Computed values

formula & space group & method & result \\
\hline
Mn-Ru compound Mn₇Ru₆ & C2 & DFT (r2SCAN) & unit cell volume 344.2 Å³; number of formula units Z 2; volume per atom 13.24 Å³ \\
4H-SnS2 & P63mc & r2SCAN+rVV10 & volume of the conventional unit cell 137.9 Å³; number of atoms in the cell 6 \\
Ti₄BeB₂ (titanium beryllium boride) & P2₁/c & DFT (r2SCAN) & unit cell volume 344.4 Å³; number of formula units Z 4 \\
Ta₂RuIrO₈ (tantalum ruthenium iridium oxide) & Cmmm & SevenNet-0 (machine-learned potential) & unit cell volume (Z = 2) 275.5 Å³ \\
MoRu3 & Pmmn & DFT (r2SCAN) & unit cell volume 336.7 Å³; number of formula units Z 6 \\
TiNbSi₂ (titanium niobium silicide) & Immm & MACE-MPA-0 (machine-learned potential) & unit cell volume (8 atoms) 121.5 Å³; volume per atom 15.19 Å³ \\
NiAs-type NbS & P63/mmc & DFT (r2SCAN) & unit cell volume (Z = 2) 63.62 Å³; volume per atom 15.91 Å³ \\
MnTi₃O₆ (manganese titanium oxide) & P1 & r2SCAN+U & cell volume V 216.6 Å³; number of atoms in the cell 20; volume per atom 10.83 Å³ \\
CsCuAl₂Hf₄N₈ & P3̄m1 & DFT (r2SCAN) & conventional cell volume (Z = 1) 209.8 Å³; volume per atom 13.11 Å³ \\
NaB₃O₅ & C2/c & r2SCAN+rVV10 & unit cell volume (72 atoms) 686.9 Å³ \\
YMg₃N₃ (yttrium magnesium nitride) & R3̄m & DFT (r2SCAN) & volume of the unit cell (hexagonal axes, 84 atoms) 1112 Å³ \\
Zr₂AlBiTe₂ (zirconium aluminum bismuth telluride) & P4̄m2 & MACE-MPA-0 (machine-learned potential) & volume of the unit cell 143.4 Å³; number of formula units Z 1; volume per atom 23.90 Å³ \\